Calculated properties

| compound | space group | case | functional | remark | result |
|---|---|---|---|---|---|
| SrCu3Zn | Imma | - | DFT (r2SCAN) | - | atomic volume 18.9 Å³/atom |
| PtBaS6 | P-1, #2 | - | r2SCAN+rVV10 | - | energy above hull (E_hull) 171 meV/atom; cohesive energy of the solid 4.01 eV/atom; calculated density 3.74 g cm⁻³; ΔEf with SOC -0.648 eV/atom |
| CuZrS3 | P21/m | - | DFT (r2SCAN) | - | unsigned quadrupole coupling constant (QCC) of Zr 18.0 MHz; highest Zr NQR frequency 5.30 MHz |
| InAuIrHf | F-43m, #216 | cell parameters taken from HfIrCuIn | DFT (r2SCAN) | - | N(E) within ~0.2 eV of EF 0.481 states/eV per atom; average vF 5.817 10⁵ m/s; unscreened plasma energy averaged over polarisation directions 5.262 eV; ρ × λ (directional average) 11.44 10⁻¹⁶ Ω m² |
| Na2LiN3H6 | P42/m, #84 | Tb_Na center, Wyckoff position 2a (0, 0, 0) | DD-RSH-CAM | further charges may be stable; 4f levels left out | (+1/+2) defect level above the top of the valence band 6.08 eV; (+1/+2) defect level below the bottom of the conduction band 0.11 eV; (0/+1) defect level above the top of the valence band 6.17 eV; (0/+1) defect level below the bottom of the conduction band 0.03 eV |
| Al2MoTa3C2 | P3m1, #156 | - | optB88-vdW | - | N(E) within ~0.2 eV of EF 0.351 states/eV per atom |
| GaHf4C2 | P63/mmc, #194 | - | DFT (r2SCAN) | - | magnetic moment per atom 0.00 μB per atom |
| MgSn2S4 | Fd-3m | - | r2SCAN+rVV10 | - | theoretical band gap 0.00 eV |
| Mg2SrSb2 | P-3m1, #164 | - | hybrid DFT (HSE06) | - | theoretical band gap 1.50 eV |
| IrK2Rb3O6 | C2/m, #12 | - | DFT (r2SCAN) | - | cohesive energy including spin-orbit coupling 3.60 eV/atom |
| GeRuS | Pmn21 | - | DFT (r2SCAN) | - | elastic stiffness constant C44 136 GPa; elastic stiffness constant C55 74.5 GPa; elastic stiffness constant C66 122 GPa |
| MnTi3Sb2P6O24 | P1, #1 | - | r2SCAN+U | - | minimum phosphorus–oxygen bond distance d_min 1.50 Å; minimum titanium–oxygen bond distance d_min 1.82 Å; minimum manganese–oxygen bond distance d_min 2.03 Å; minimum antimony–oxygen bond distance d_min 2.03 Å |